First-principles data

- Sc-Ru-Sn compound Sc5Ru4Sn (P4/mmm): r2SCAN (remark: metallic, and in good metals electrons carry most of the heat) B/G ratio 2.32, longitudinal wave velocity 5.31 km s⁻¹, transverse acoustic velocity 2.78 km s⁻¹, vm 3.11 km s⁻¹, T_Debye 357 K, minimum lattice thermal conductivity 0.90 W m-1 K-1
- Ca2MnGaS5 (calcium manganese gallium sulfide) (Cmc2_1): r2SCAN average self-force constant of Ca 73 N/m, average self-force constant of Mn 128 N/m, average self-force constant of Ga 190 N/m, average self-force constant of S 114 N/m
- Sr-Ca-Pd-Ag compound SrCaPdAg (F-43m): r2SCAN Pd 4d orbital occupancy per atom 9.7, occupied Pd 4d band center relative to the Fermi level -2.66 eV, Ag 4d orbital occupancy per atom 9.9, occupied Ag 4d band center relative to the Fermi level -5.20 eV
- ordered LiTa0.5Nb0.5O3 (P4mm), conduction-band electrons: r2SCAN + spin-orbit coupling Seebeck coefficient α for a doping density of 1e+18/cm³ at room temperature -544 μV K⁻¹, Seebeck coefficient α for a doping density of 1e+19/cm³ at room temperature -347 μV K⁻¹, Seebeck coefficient α for a doping density of 1e+20/cm³ at room temperature -160 μV K⁻¹, Seebeck coefficient α for a doping density of 1e+21/cm³ at room temperature -27 μV K⁻¹
- Ni-Ir-Zn-Ga compound NiIr4ZnGa2 (P4/mmm): r2SCAN K0 253 GPa
- ScPSe4 (P-1): r2SCAN + spin-orbit coupling (remark: The undoped crystal's own electrons and holes change the coefficient by 10 μV/K or more up to 10¹⁸ per cm³ at 900 K, and the second set's often at heavier doping and lower temperature too. Those values hang on the gap, and on giving electrons and holes the same relaxation time. r2SCAN usually makes a gap too narrow. HSE06 gives these bands a gap of 1.72 eV) undoped electrical conductivity over relaxation time along the best-conducting direction at 600 K 0.00016 ×10¹⁸ per Ω m s, undoped electrical conductivity over relaxation time along the best-conducting direction at 900 K 0.012 ×10¹⁸ per Ω m s, relaxation-time-normalized conductivity at 600 K (undoped, second-highest principal value) 9.2e-05 ×10¹⁸ per Ω m s, relaxation-time-normalized conductivity at 900 K (undoped, second-highest principal value) 0.0069 ×10¹⁸ per Ω m s, σ3/τ (undoped, 600 K) 3.1e-05 ×10¹⁸ per Ω m s, σ3/τ (undoped, 900 K) 0.0022 ×10¹⁸ per Ω m s
- TiVO4 (titanium vanadium oxide) (Pm): r2SCAN+U average net Bader charge per Ti atom 2.40 e, average net Bader charge per V atom 2.23 e, average net Bader charge per O atom -1.16 e
- Ba-Rh-Ga compound Ba4RhGa3 (Pmm2): r2SCAN K0 24 GPa
- Y4Sb3 (yttrium antimonide) (I-43d): r2SCAN+rVV10 density ρ 6.17 g/cm3, formation energy with respect to competing phases 34 meV/atom, cohesive energy per atom 4.89 eV per atom, Fermi-level density of states 0.62 per eV per atom
- hexagonal NbN(10-11)/trigonal GeO2(10-10) junction: r2SCAN+rVV10 minimum distance across the interface d_min 2.08 Å, potential step due to the interface dipole -1.44 eV
- strontium nickel tungstate (Sr2NiWO6) (I4/m): r2SCAN+U and HSE06 electronic dielectric constant 4.35, ionic contribution to the dielectric constant 14.8, refr. index 2.09, double refraction 0.004, reflectivity below the band gap 0.124, electronic part of the polarisability (αel) 15.5 Å³ per formula unit
- Cs2CaCuBr5 (cesium calcium copper bromide) (Cmc2_1): r2SCAN+rVV10 hole mass along the a-axis 1.5 m0, hole eff. mass (c direction) 4.5 m0
- palladium silicide (Pd2Si) (P31m), tungsten atom occupying a silicon lattice site (site 2 of 2), 1 in every 9 substituted: HSE06 density of states within about 0.4 eV of the Fermi energy 0.169 states/eV per atom
- Ba7Tc8O24 (Pm-3m): r2SCAN calculated band gap Eg 0.0 eV
- HfTa2W8 (C2/m): PET-MAD-S 1.6 (machine-learned potential) K0 203 GPa
- MgCoSb (magnesium cobalt antimonide) (P4/nmm): r2SCAN calculated band gap Eg 0.0 eV
- SrPdSb (strontium palladium antimonide) (P-6m2), +1% strain applied along the [1-100] axis: PBEsol atomic volume 26 Å³/atom
- Ca3Sc2Hf5N10 (calcium scandium hafnium nitride) (C2/m): r2SCAN formation energy from the elements -1.9 eV per atom
- Rb3Rh4F16 (rubidium rhodium fluoride) (P-4m2): r2SCAN density ρ 4.33 g/cm3, formation energy with respect to competing phases 71 meV/atom, cohesive energy per atom 3.75 eV per atom, Fermi-level density of states 0.74 per eV per atom
- YCrF6 (yttrium chromium fluoride) (Fm-3m): r2SCAN+U total magnetic moment per atom 0.0 μB per atom
- ordered AlP0.2Sb0.8 (R3m), under biaxial strain of +1.5% in the (0001) plane: r2SCAN electron band mass 0.17 m0
- Ba2BiSbS5 (Cmc2_1): HSE06 + spin-orbit coupling intrinsic Seebeck coefficient along the a axis at room temperature -84 μV K⁻¹, intrinsic Seebeck coefficient along the a axis at 600 K -44 μV K⁻¹, intrinsic Seebeck coefficient along the a axis at 900 K -51 μV K⁻¹, Sb (undoped, 300 K) -447 μV K⁻¹, Sb (undoped, 600 K) -295 μV K⁻¹, Sb (undoped, 900 K) -239 μV K⁻¹
- cubic YMg(110)/monoclinic Bi2In4S9(100) junction: r2SCAN+rVV10 minimum distance across the interface d_min 2.42 Å, potential step due to the interface dipole -1.40 eV
- SrSn0.25Ti0.75O3/SrTiO3 heterostructure, (001) orientation, at the in-plane lattice constant of SrSn0.25Ti0.75O3: a dielectric-dependent hybrid + spin-orbit coupling (remark: this method failed a lab check: barrier for electrons) CBO (SrTiO3 relative to SrSn0.25Ti0.75O3) -0.0138 eV
- V-Ni-Rh compound VNi2Rh6 (C2/m): r2SCAN principal EFG component Vzz at the V site -0.96 ×10²¹ V/m², V quadrupolar asymmetry parameter ηQ 0.31, V quadrupolar coupling constant CQ (absolute value) 1.21 MHz, maximum vanadium nuclear quadrupole resonance (NQR) frequency 0.256 MHz, principal EFG component Vzz at the Ni site 0.64 ×10²¹ V/m², Ni quadrupolar asymmetry parameter ηQ 0.57
- KLiCdS2 (potassium lithium cadmium sulfide) (C2/m): r2SCAN + spin-orbit coupling spin splitting of the valence band 0.00 meV, valence-band spin-splitting strength αv 0.00 eV Å, energy separation of the spin-split conduction bands 0.00 meV, CB spin-splitting coefficient α 0.00 eV Å
- Cd3Te2Se (Cc): r2SCAN+rVV10 and r2SCAN Fröhlich α (electrons) 0.313, electron polaron binding energy 6.9 meV, polaron-renormalized electron effective mass 0.094 m0, hole polaron coupling constant (Froehlich alpha) 0.705, stabilisation energy of the hole polaron 16 meV, effective longitudinal optical phonon frequency 22 meV
- double perovskite Ba2MgMoO6, valence-band holes: HSE06 + spin-orbit coupling maximum PF/τ at room temperature 37 ×10¹⁰ W/(m K² s), maximum PF/τ at 600 K 65 ×10¹⁰ W/(m K² s), maximum PF/τ at 900 K 77 ×10¹⁰ W/(m K² s)
- bismuth(III) phosphate (BiPO4) (P2_1/m): r2SCAN elastic constant C11 91.3 GPa, elastic constant C12 34.1 GPa, elastic constant C13 36.0 GPa, elastic constant C22 183 GPa, elastic constant C23 42.7 GPa, elastic constant C33 112 GPa
- Nb-Rh-Cu-Ga compound NbRhCuGa (F-43m): r2SCAN Nb 4d orbital occupancy per atom 4.3, occupied Nb 4d band centre relative to the VBM -2.69 eV, Rh 4d orbital occupancy per atom 8.2, occupied Rh 4d band centre relative to the VBM -3.09 eV, Cu 3d orbital occupancy per atom 9.7, occupied Cu 3d band centre relative to the VBM -3.18 eV
- Ag-Au-Ga compound Ag4Au2Ga (P-1): r2SCAN Ag 4d partial density of states at the Fermi level per eV per Ag atom 0.052, Au 5d partial density of states at the Fermi level per eV per Au atom 0.085, Ga 4s partial density of states at the Fermi level per eV per Ga atom 0.12, Ga 4p partial density of states at the Fermi level per eV per Ga atom 0.53
- Pbca HfO2(011) on I-42d CuAlS2(101): r2SCAN+rVV10 work of separation 1.90 J/m^2, minimum distance across the interface d_min 1.84 Å, potential step due to the interface dipole -2.19 eV